Compound & Space group & System & Method & Remark & Result & lab value \\
\hline
calcium silver aluminum fluoride (CaAgAlF$_6$) & P$\bar{3}$1c, No. 163 & - & r²SCAN & - & B$_0$ 51 GPa & - \\
β-Ga0.5Al1.5O3/β-Ga1.5Al0.5O3 heterostructure on β-Ga1.5Al0.5O3(010) & - & - & a dielectric-dependent hybrid with spin–orbit coupling & this method failed a lab check: barrier for holes & valence band lineup (β-Ga0.5Al1.5O3 measured from β-Ga1.5Al0.5O3) -0.192 eV & - \\
silver copper niobium selenide (AgCu$_2$NbSe$_4$) & P$\bar{4}$2m, No. 111 & - & ensemble Monte Carlo (on r2SCAN's valleys corrected by HSE06) & - & electron drift velocity v$_d$ at E = 100 kV/cm 0.28 10⁷ cm/s & - \\
Ge2S2SeTe & P3m1 & - & optB88-vdW & - & atomic volume 23.6 Å³ per atom & - \\
FrCuAlF6 & Imma & - & r²SCAN & - & Cu spin moment magnitude (with SOC) 0.78 Bohr magnetons & - \\
Ge$_2$ON$_2$ & Cmc2$_1$, No. 36 & Al-on-Ge substitution ($\mathrm{Al_{Ge}}$) & r2SCAN with HSE06 band edges & further charges may be stable & unpaired-spin count for q = 0 1; unpaired-spin count for q = -1 0.00 & - \\
realgar (tetraarsenic tetrasulfide) & - & - & r2SCAN+rVV10 & - & ΔH$_f$ -0.14 eV atom⁻¹ & formation enthalpy -30.9 kJ/mol for AsS, or -0.16 eV/atom (realgar, 298.15 K) \\
CuAu-I ordered In$_{0.5}$Ga$_{0.5}$As & P$\bar{4}$m2, No. 115 & Be-Zn pair ($\mathrm{Be_{Ga}}$–$\mathrm{Zn_{Ga}}$), chemically ordered alloy & HSE06 & - & binding energy of the complex for ($\mathrm{Be_{Ga}}$-$\mathrm{Zn_{Ga}}$)′′ from $\mathrm{Be_{Ga}}$′ + $\mathrm{Zn_{Ga}}$′ (isolated defects minus complex) -0.26 eV & - \\
MgCdZn2Se4 & R3m & - & PBEsol & - & elastic stiffness c13 37.68 GPa; elastic stiffness c33 98.61 GPa; elastic stiffness c44 16.56 GPa; Poisson's ratio (Hill) 0.342; longitudinal sound velocity v$_l$ (polycrystalline) 4.088 km s⁻¹; transverse acoustic velocity v$_T$ in polycrystalline form 2.005 km s⁻¹ & - \\
tungsten niobium silicide (WNb$_2$Si$_2$) & P4/mbm, No. 127 & - & PET-MAD-S 1.6 (machine-learned potential) & - & B$_0$ 195 GPa & - \\
LiNbO3-type magnesium titanate (11$\bar{2}$0) & R3c, No. 161 & - & r²SCAN & - & surface energy per unit area 1.55 J m-2 & - \\
Mo$_3$Se$_2$S$_4$ & P$\bar{6}$m2, No. 187 & - & r2SCAN+rVV10 & - & electric field gradient (EFG) V$_{zz}$ at selenium nuclei -9.74 ×10²¹ V/m²; (V$_{xx}$ − V$_{yy}$)/V$_{zz}$ at the Se site 0.00 & - \\